- BiSSbSe2 in Pm: rVV10 volume of the conventional unit cell (Z = 2) 280.6 Å³
- Bi2GeSe4 in Cm: r²SCAN+D4 volume of the conventional unit cell 384.4 Å³, number of atoms in the cell 14
- PbGa in I-4m2: PET-MAD-S 1.6 (machine-learned potential) volume of the conventional unit cell 103.8 Å³, number of formula units Z 2
- skippenite (Bi2Se2Te) in R-3m: PBE+D3(BJ) volume of the conventional unit cell (hexagonal axes, Z = 3) 446.9 Å³
- Co2Ga3Ni in P4/mmm: PBEsol volume of the conventional unit cell 69.62 Å³, number of formula units Z 1, volume per atom 11.60 Å³
- AgLaSSe2Sr in Cmcm: PET-OMAD-S (machine-learned potential) volume of the conventional unit cell (Z = 4) 607.7 Å³
- LaNi4P2 in P4_2/mnm: r²SCAN volume of the conventional unit cell 191.7 Å³, number of formula units Z 2
- B4PAsSb2 in Amm2: r²SCAN volume of the conventional unit cell 243.8 Å³, number of atoms in the cell 16